First-principles data

## intermetallic Ta3Ir4Ga [Pmmm]
r²SCAN results
bare conduction-electron plasma energy Ep: 5.99 eV
lowest unscreened intraband plasma energy over electric-field directions: 3.01 eV
lowest plasmon excitation energy: 15.39 eV
solar-weighted absorptance of an optically thick sample: 40 %
daylight transmittance of a 10 nm film: 19 %
bandwidth of hyperbolic dispersion: 0.00 eV

## yttrium antimonide YSb2 [Pnma]
r2SCAN+rVV10 results
bare conduction-electron plasma energy Ep: 3.26 eV
lowest unscreened intraband plasma energy over electric-field directions: 1.96 eV
lowest plasmon excitation energy: 15.26 eV
solar-weighted absorptance of an optically thick sample: 47 %
daylight transmittance of a 10 nm film: 18 %
bandwidth of hyperbolic dispersion: 0.00 eV

## BaMgAuGa2 [Imm2]
r²SCAN results
bare conduction-electron plasma energy Ep: 4.34 eV
lowest unscreened intraband plasma energy over electric-field directions: 4.13 eV
lowest plasmon excitation energy: 11.10 eV
solar-weighted absorptance of an optically thick sample: 41 %
daylight transmittance of a 10 nm film: 19 %
bandwidth of hyperbolic dispersion: 0.00 eV

## ordered Ba0.5Sr0.5Ge [Pmc21]
r²SCAN results
bare conduction-electron plasma energy Ep: 1.85 eV
lowest unscreened intraband plasma energy over electric-field directions: 1.37 eV
lowest plasmon excitation energy: 11.12 eV
solar-weighted absorptance of an optically thick sample: 60 %
daylight transmittance of a 10 nm film: 29 %
bandwidth of hyperbolic dispersion: 0.00 eV

## intermetallic Ti2MnGa [P4/mmm]
r²SCAN results
bare conduction-electron plasma energy Ep: 2.62 eV
lowest unscreened intraband plasma energy over electric-field directions: 2.57 eV
lowest plasmon excitation energy: 15.81 eV
solar-weighted absorptance of an optically thick sample: 45 %
daylight transmittance of a 10 nm film: 13 %
bandwidth of hyperbolic dispersion: 0.00 eV

## PaHSeI [R3m]
r2SCAN+rVV10 results
bare conduction-electron plasma energy Ep: 0.70 eV
lowest unscreened intraband plasma energy over electric-field directions: 0.41 eV
lowest plasmon excitation energy: 17.65 eV
solar-weighted absorptance of an optically thick sample: 77 %
daylight transmittance of a 10 nm film: 81 %
bandwidth of hyperbolic dispersion: 0.00 eV

## intermetallic ZrPt5Au2 [Fmmm]
r²SCAN results
bare conduction-electron plasma energy Ep: 3.29 eV
lowest unscreened intraband plasma energy over electric-field directions: 2.68 eV
plasmonic quality factor −ε1/ε2 at 633 nm: 0.02
solar-weighted absorptance of an optically thick sample: 36 %
daylight transmittance of a 10 nm film: 12 %
bandwidth of hyperbolic dispersion: 0.00 eV

## intermetallic CaZrZn2 [P4/mmm]
r²SCAN results
bare conduction-electron plasma energy Ep: 3.69 eV
lowest unscreened intraband plasma energy over electric-field directions: 2.33 eV
lowest plasmon excitation energy: 13.24 eV
solar-weighted absorptance of an optically thick sample: 47 %
daylight transmittance of a 10 nm film: 25 %
bandwidth of hyperbolic dispersion: 0.05 eV

## scandium indium telluride Sc2InTe4 [Cmcm]
r2SCAN+rVV10 results
bare conduction-electron plasma energy Ep: 1.52 eV
lowest unscreened intraband plasma energy over electric-field directions: 0.72 eV
lowest plasmon excitation energy: 15.72 eV
interband absorption edge: 0.50 eV
solar-weighted absorptance of an optically thick sample: 59 %
daylight transmittance of a 10 nm film: 27 %

## Y8Sb3PTe4 [R-3m]
r2SCAN+rVV10 results
bare conduction-electron plasma energy Ep: 3.62 eV
lowest unscreened intraband plasma energy over electric-field directions: 3.30 eV
lowest plasmon excitation energy: 15.68 eV
solar-weighted absorptance of an optically thick sample: 62 %
daylight transmittance of a 10 nm film: 53 %
bandwidth of hyperbolic dispersion: 0.00 eV

## Sc6BiAs2S3 [C2/m]
r²SCAN results
bare conduction-electron plasma energy Ep: 3.44 eV
lowest unscreened intraband plasma energy over electric-field directions: 2.77 eV
lowest plasmon excitation energy: 17.92 eV
solar-weighted absorptance of an optically thick sample: 57 %
daylight transmittance of a 10 nm film: 45 %
bandwidth of hyperbolic dispersion: 0.00 eV

## intermetallic Au2TiAl [P4/mmm]
r²SCAN results
bare conduction-electron plasma energy Ep: 5.85 eV
lowest unscreened intraband plasma energy over electric-field directions: 4.90 eV
lowest plasmon excitation energy: 12.68 eV
solar-weighted absorptance of an optically thick sample: 41 %
daylight transmittance of a 10 nm film: 21 %
bandwidth of hyperbolic dispersion: 0.00 eV

## Sr3Au2Zn4 [C2/m]
r²SCAN results
bare conduction-electron plasma energy Ep: 5.00 eV
lowest unscreened intraband plasma energy over electric-field directions: 4.17 eV
lowest plasmon excitation energy: 9.01 eV
plasmonic quality factor −ε1/ε2 at 633 nm: 1.1
solar-weighted absorptance of an optically thick sample: 29 %
daylight transmittance of a 10 nm film: 42 %

## strontium palladium platinum arsenide Sr2PdPt3As4 [P-4m2]
r²SCAN results
bare conduction-electron plasma energy Ep: 3.97 eV
lowest unscreened intraband plasma energy over electric-field directions: 2.57 eV
lowest plasmon excitation energy: 15.01 eV
plasmonic quality factor −ε1/ε2 at 633 nm: 0.65
solar-weighted absorptance of an optically thick sample: 43 %
daylight transmittance of a 10 nm film: 47 %

## SrIr2SiAs [I4mm]
r²SCAN results
bare conduction-electron plasma energy Ep: 3.55 eV
lowest unscreened intraband plasma energy over electric-field directions: 3.21 eV
lowest plasmon excitation energy: 15.89 eV
interband absorption edge: 0.33 eV
solar-weighted absorptance of an optically thick sample: 51 %
daylight transmittance of a 10 nm film: 32 %

## cesium mercury bromide Cs2HgBr [Cmcm]
r2SCAN+rVV10 results
bare conduction-electron plasma energy Ep: 2.26 eV
lowest unscreened intraband plasma energy over electric-field directions: 0.41 eV
lowest plasmon excitation energy: 1.97 eV
width of the transparency window above the plasmon: 1.07 eV
solar-weighted absorptance of an optically thick sample: 73 %
daylight transmittance of a 10 nm film: 83 %

## La3NiAg [C2/m]
r²SCAN results
bare conduction-electron plasma energy Ep: 2.25 eV
lowest unscreened intraband plasma energy over electric-field directions: 1.99 eV
lowest plasmon excitation energy: 10.83 eV
plasmonic quality factor −ε1/ε2 at 633 nm: 0.37
solar-weighted absorptance of an optically thick sample: 38 %
daylight transmittance of a 10 nm film: 27 %

## sodium magnesium rhodium oxide Na2MgRhO4 [P2/m]
r²SCAN results
bare conduction-electron plasma energy Ep: 1.00 eV
lowest unscreened intraband plasma energy over electric-field directions: 0.40 eV
lowest plasmon excitation energy: 0.96 eV
width of the transparency window above the plasmon: 0.36 eV
solar-weighted absorptance of an optically thick sample: 82 %
daylight transmittance of a 10 nm film: 82 %

## intermetallic SrCa2LaIn4 [R-3m]
r²SCAN results
bare conduction-electron plasma energy Ep: 4.34 eV
lowest unscreened intraband plasma energy over electric-field directions: 4.26 eV
lowest plasmon excitation energy: 10.35 eV
plasmonic quality factor −ε1/ε2 at 633 nm: 0.29
solar-weighted absorptance of an optically thick sample: 37 %
daylight transmittance of a 10 nm film: 25 %

## intermetallic Zr8Pd3Ag [P4/mmm]
r²SCAN results
bare conduction-electron plasma energy Ep: 3.92 eV
lowest unscreened intraband plasma energy over electric-field directions: 3.18 eV
lowest plasmon excitation energy: 12.71 eV
plasmonic quality factor −ε1/ε2 at 633 nm: 0.20
solar-weighted absorptance of an optically thick sample: 38 %
daylight transmittance of a 10 nm film: 18 %

## MgInGa2 [Pmmn]
r²SCAN results
bare conduction-electron plasma energy Ep: 8.49 eV
lowest unscreened intraband plasma energy over electric-field directions: 7.77 eV
lowest plasmon excitation energy: 12.50 eV
plasmonic quality factor −ε1/ε2 at 633 nm: 1.5
solar-weighted absorptance of an optically thick sample: 13 %
daylight transmittance of a 10 nm film: 11 %

## W2Ru5SiB2 [P4/mbm]
r²SCAN results
bare conduction-electron plasma energy Ep: 3.56 eV
lowest unscreened intraband plasma energy over electric-field directions: 2.22 eV
solar-weighted absorptance of an optically thick sample: 45 %
daylight transmittance of a 10 nm film: 16 %
bandwidth of hyperbolic dispersion: 0.18 eV
average interband contribution to Im(ε) in the 800–2500 nm range: 20

## ordered SrSn0.25Si0.75 [Pmm2]
r²SCAN results
bare conduction-electron plasma energy Ep: 2.25 eV
lowest unscreened intraband plasma energy over electric-field directions: 1.08 eV
lowest plasmon excitation energy: 11.86 eV
solar-weighted absorptance of an optically thick sample: 63 %
daylight transmittance of a 10 nm film: 30 %
bandwidth of hyperbolic dispersion: 0.00 eV

## intermetallic Au5Al [Cmmm]
r²SCAN results
bare conduction-electron plasma energy Ep: 7.37 eV
lowest unscreened intraband plasma energy over electric-field directions: 6.60 eV
plasmonic quality factor −ε1/ε2 at 633 nm: 1.1
solar-weighted absorptance of an optically thick sample: 24 %
daylight transmittance of a 10 nm film: 39 %
bandwidth of hyperbolic dispersion: 0.00 eV

## NbNiZn [P-62m]
r²SCAN results
bare conduction-electron plasma energy Ep: 3.83 eV
lowest unscreened intraband plasma energy over electric-field directions: 1.57 eV
lowest plasmon excitation energy: 16.05 eV
solar-weighted absorptance of an optically thick sample: 40 %
daylight transmittance of a 10 nm film: 17 %
bandwidth of hyperbolic dispersion: 0.00 eV

## calcium iridium silicide Ca2IrSi3 [Fmmm]
r²SCAN results
bare conduction-electron plasma energy Ep: 3.53 eV
lowest unscreened intraband plasma energy over electric-field directions: 1.62 eV
lowest plasmon excitation energy: 14.47 eV
solar-weighted absorptance of an optically thick sample: 50 %
daylight transmittance of a 10 nm film: 44 %
bandwidth of hyperbolic dispersion: 0.01 eV

## barium copper arsenide BaCu6As4 [I4/mmm]
r²SCAN results
bare conduction-electron plasma energy Ep: 4.38 eV
lowest unscreened intraband plasma energy over electric-field directions: 2.68 eV
lowest plasmon excitation energy: 2.18 eV
width of the transparency window above the plasmon: 0.00 eV
plasmonic quality factor −ε1/ε2 at 633 nm: 1.9
solar-weighted absorptance of an optically thick sample: 41 %

## MgRhIn3 [Cmcm]
r²SCAN results
bare conduction-electron plasma energy Ep: 5.47 eV
lowest unscreened intraband plasma energy over electric-field directions: 4.90 eV
lowest plasmon excitation energy: 12.51 eV
plasmonic quality factor −ε1/ε2 at 633 nm: 0.56
solar-weighted absorptance of an optically thick sample: 30 %
daylight transmittance of a 10 nm film: 21 %

## intermetallic Hf5TaRu4 [P4/mmm]
r²SCAN results
bare conduction-electron plasma energy Ep: 4.11 eV
lowest unscreened intraband plasma energy over electric-field directions: 3.00 eV
lowest plasmon excitation energy: 15.53 eV
solar-weighted absorptance of an optically thick sample: 44 %
daylight transmittance of a 10 nm film: 22 %
bandwidth of hyperbolic dispersion: 0.00 eV

## intermetallic BaIn3Sn [Cmcm]
r²SCAN results
bare conduction-electron plasma energy Ep: 4.40 eV
lowest unscreened intraband plasma energy over electric-field directions: 2.00 eV
lowest plasmon excitation energy: 10.65 eV
plasmonic quality factor −ε1/ε2 at 633 nm: 0.01
solar-weighted absorptance of an optically thick sample: 37 %
daylight transmittance of a 10 nm film: 16 %

## strontium calcium germanide SrCa2Ge4 [Immm]
r²SCAN results
bare conduction-electron plasma energy Ep: 3.62 eV
lowest unscreened intraband plasma energy over electric-field directions: 2.47 eV
lowest plasmon excitation energy: 13.27 eV
solar-weighted absorptance of an optically thick sample: 56 %
daylight transmittance of a 10 nm film: 38 %
bandwidth of hyperbolic dispersion: 0.00 eV

## barium rhodium tin germanide BaRhSn2Ge [I4mm]
r²SCAN results
bare conduction-electron plasma energy Ep: 3.75 eV
lowest unscreened intraband plasma energy over electric-field directions: 3.53 eV
lowest plasmon excitation energy: 12.83 eV
solar-weighted absorptance of an optically thick sample: 42 %
daylight transmittance of a 10 nm film: 28 %
bandwidth of hyperbolic dispersion: 0.00 eV